Computed values

r2SCAN + spin-orbit coupling run on SrLaTa2O3N3 (#1) finished: S_undoped(900 K) with DOS scattering = -655 uV/K
GGA-PBEsol run on In2PBi (#122) finished: lowest ω_opt(Γ) (< 0 if imaginary) = 31.70 cm^-1
r²SCAN run on RhV3O9 (#15) finished: volume = 15 Å³/atom
r²SCAN run on La2Cu5Ga (Cmcm) finished: mean Bader basin volume V_Bader of La = 21.9 Å^3, mean Bader basin volume V_Bader of Cu = 16.5 Å^3, mean Bader basin volume V_Bader of Ga = 23.1 Å^3
r²SCAN run on Ti2VAu (#131) finished: shear elastic modulus = 77.1 GPa, Young's modulus = 197 GPa, Poisson's ratio ν = 0.28, mass density = 8.98 g cm⁻³, hydrostatic bulk modulus = 147 GPa, A^U = 0.18
r2SCAN+rVV10 run on amorphous La77Lu23 oxynitride with 14% N (remark: a learned potential made the glass; this method failed its lab check; its conductivities tend to be low) finished: κAF at room temperature = 0.703 W m⁻¹ K⁻¹, 300 K thermal diffusivity = 0.344 mm²/s
r²SCAN run on Sr3Zn4Ga2 (#12) finished: mean Bader basin volume V_Bader of Sr = 20.3 Å^3, mean Bader basin volume V_Bader of Zn = 25.9 Å^3, mean Bader basin volume V_Bader of Ga = 29.9 Å^3
r²SCAN run on TaVAl2 (#123) finished: volume = 15 Å³/atom